[DFT (r2SCAN)] orthorhombic Mn2PtAl (Cmcm): maximum local moment m_max = 3.74 μ_B, μ_0M = 0.00 T, absolute spin polarisation at the Fermi level = 0.00 %, FM stabilisation energy against the most favourable competing order = -69 meV per magnetic atom
[r2SCAN shifted to the HSE06 gap] Na2CdRhF8 (Cmmm): long-wavelength index of refraction = 1.56, ion-clamped dielectric constant = 2.43, index of refraction at 589 nm = 1.59, optical anisotropy Δn in the long-wavelength limit = 0.076, birefringence value (Δn) at λ = 589 nm = 0.089, threshold energy for direct absorption of 1 per micrometer = 2.65 eV
[r2SCAN+rVV10] Si57H43 glass (ρ = 2.143 g/cm³) (remark: a learned potential made the glass): E = 79.028 GPa, mean coordination number ⟨r⟩ = 4.012, mean bond distance = 2.306 Å, energy of formation = 0.219 eV/atom, hydrostatic pressure P = 7.433 GPa
[DFT (r2SCAN)] monoclinic Pd4CuAl (C2/m): real part of the dielectric function at 633 nm = -9.0, dielectric loss factor ε″ at 633 nm wavelength = 17
[r2SCAN+U] orthorhombic Mn2AlO4 (Pnma): ΔH_f = -2.45 eV/atom
[DFT (r2SCAN)] monoclinic MgPd3Pt2 (P2_1/m): reflectivity at 450 nm = 60 %, reflectivity at 550 nm = 65 %, reflectivity at 633 nm = 69 %, reflectivity at 650 nm = 70 %
[DFT (r2SCAN)] AgCuCdSiSe4 (I-4), (103) surface, ending in Ag over Se, from the bulk band edges: surface electron affinity = 4.55 eV
[r2SCAN+rVV10] monoclinic C7H6O2S5 (P2_1): per-atom electron population of the occupied S(3p) states = 3.9, normalized first moment of the occupied S 3p projected density of states about the VBM = -3.49 eV
[DFT (r2SCAN)] monoclinic K3PmSm2O6 (C2/m): mean Bader basin volume V_Bader of K = 19.2 Å³, mean Bader basin volume V_Bader of Pm = 16.5 Å³, mean Bader basin volume V_Bader of Sm = 16.0 Å³, mean Bader basin volume V_Bader of O = 16.7 Å³
[DFT (r2SCAN)] tetragonal Hf2TiN3 (I4/mmm): C11 = 516 GPa, C12 = 216 GPa, C13 = 124 GPa, C33 = 529 GPa, C44 = 131 GPa, C66 = 237 GPa
[DFT (r2SCAN)] Zr3NiIrCuAl3 (P-6): plasma frequency = 3.01 eV, square root of the mean-square Fermi velocity = 4.53 ×10⁵ m/s, ρλ = 25.9 ×10⁻¹⁶ Ω m², minimum plasma frequency = 0.92 eV, largest principal value of ω_p = 5.05 eV, resistivity scaling figure of merit ρλ for the best axis = 9.35 ×10⁻¹⁶ Ω m²
[MEAM (force field)] L12-ordered Ni3Co: minimum optical phonon frequency ω_min at the Γ point (imaginary modes negative) = 223.3 cm^-1